Formula, Symmetry, System, Method, Remark, Result, experiment
TaIrSi, F-43m, -1.5% uniaxial strain along [111], HSE06 hybrid DFT, -, "calculated smallest direct gap 2.180 eV; energy relative to the unstrained cell 3.920 meV/atom; uniaxial stress, positive in tension -4.860 GPa", -
ReSmBa₂O₆, Fm3̄m, -, r2SCAN meta-GGA, 4f levels left out, states at Fermi level with spin-orbit coupling 0.47 per eV per atom, -
Mn₂NpSi₂, I4/mmm, -, r2SCAN meta-GGA, -, unscreened plasma energy of free electrons 1.58 eV; lowest plasmon 16.30 eV; sunlight absorbed by an opaque piece 48 %; daylight through a 10 nm film 24 %; mean interband ε2 from 800 to 2500 nm 31, -
YPd, Cmcm, -, r2SCAN meta-GGA, -, resistivity times mean free path along worst axis 22.5 ×10⁻¹⁶ Ω m², -
Sn0.733La0.267Te, Fm-3m, random alloy, r2SCAN+rVV10, "The cell didn't keep the structure that is given, since its atoms moved up to 1.9 Å from their sites, so its values are those of a distorted form", formation energy -0.68 eV per atom, -
PtEuSi, P2₁3, 151Eu nuclear gamma resonance (NGR) spectrum, r2SCAN meta-GGA, -, isomer shift against EuF3 (Eu) -8.7 mm/s; quadrupole coupling (Eu) 0.97 mm/s; field gradient Vzz (Eu) 0.77 ×10²¹ V/m²; field gradient's asymmetry (Eu) 0.00, -
Co₃Tm₂Ho₂, R3̄m, -, r2SCAN meta-GGA, -, volume 20.3 Å³ per atom, -
AsTeS₃, P2₁/c, -, r2SCAN meta-GGA, -, r2SCAN gap without the coupling 0.22 eV, -
In₂PdLaSi, I4mm, +1.8% shear strain between [001] and [100], MVS, -, density of states within about 0.2 eV of the Fermi level 0.272 states/eV per atom, -
PdEu₂RaO₅, P4/mbm, -, r2SCAN meta-GGA, -, "sizes of spin moments (with spin-orbit coupling, Eu) 5.99 μB; net spin moment (with spin-orbit coupling) 11.95 μB per formula unit", -
Magnéli phase V₈O₁₅, -, -, r2SCAN meta-GGA, -, net magnetic moment 0.43 μB per atom, -
Mo, Im-3m, -, r2SCAN meta-GGA, -, elongation of the equilibrium shape 1; flatness of the equilibrium shape 1; mean surface energy of the equilibrium shape 3.13 J/m²; formation energy of a 5 nm particle 0.375 eV per atom; sphericity of the equilibrium shape 0.97, mean surface energy 1.96 J/m² (at melting point)